Bi1 Zn1 (Pbca, no. 61) / PBE / unit cell volume (Z = 8) 452.2 Å³